Simulation summary

As$_{4}$Ga$_{6}$PSb (P3m1, No. 156) / r2SCAN meta-GGA (remark: doubtful: the gap is so narrow that the bands may be crossed or inverted) / theoretical smallest direct gap 0.024 eV
Cd2STe (Pmn21) / PBEsol+D3 / theoretical smallest direct gap 0.271 eV
NaGaIn2Cl6 (R-3) / HSE06 hybrid DFT / theoretical smallest direct gap 4.064 eV / shear modulus (Hill average) 5.86 GPa / Young's modulus (Hill average) 15.80 GPa / Poisson's ratio (Hill average) 0.349 / longitudinal speed of sound in a polycrystal 2.762 km/s / transverse speed of sound in a polycrystal 1.329 km/s
AsGeSe (Pnna, No. 52), ε = +2.25% along [010], all other strain components zero / HSE06+D3(BJ) / theoretical smallest direct gap 2.390 eV
As$_{4}$Ga$_{4}$HgSe (R3m, No. 160), uniaxial strain ε = +3.6% along [1$\bar{1}$00] / HSE06 hybrid DFT / theoretical smallest direct gap 0.756 eV / energy relative to the unstrained cell 9.498 meV/atom / uniaxial stress, positive in tension 3.629 GPa
MgSiCl6 (R-3) / DFT (PBEsol) / theoretical smallest direct gap 3.033 eV
delafossite copper(I) aluminate (R$\bar{3}$m, No. 166), ε = +3% along [1$\bar{1}$00], all other strain components zero / HSE06 hybrid DFT / theoretical smallest direct gap 4.018 eV / energy relative to the unstrained cell 6.856 meV/atom
KTe (dipotassium ditelluride) (P6$_{3}$/mmc, No. 194), (11$\bar{2}$0)-oriented surface, film thickness 11.1 Å / HSE12 / theoretical smallest direct gap 1.887 eV
Mg$_{2}$Se$_{2}$TeZn (I$\bar{4}$m2, No. 119) / MS-B86bl / theoretical smallest direct gap 2.171 eV
Br$_{2}$ClK$_{3}$ (P$\bar{3}$m1, No. 164) / WC / theoretical smallest direct gap 4.438 eV
GeSi2 (P3m1) / HISS / theoretical smallest direct gap 1.936 eV
AgNa$_{2}$Se$_{4}$V (I$\bar{4}$2m, No. 121), same cell size and shape as KNa$_{2}$VSe$_{4}$ / N12-SX / theoretical smallest direct gap 1.234 eV
Mg$_{2}$Te$_{5}$Zn$_{3}$ (I$\bar{4}$m2, No. 119) / HLE16 / theoretical smallest direct gap 2.422 eV
spinel magnesium orthogermanate / vdW-DF2 / theoretical smallest direct gap 2.677 eV; vs experiment: Mg2GeO4 (spinel, Fd-3m): optical gap = 5.1 eV (film, spectroscopic ellipsometry)
K2PbSn2Se4 (C2/m) / DFT-LDA / theoretical smallest direct gap 0.765 eV
wolframite-type ScTaO4 (P2/c) / HSE06 hybrid DFT / theoretical smallest direct gap 5.795 eV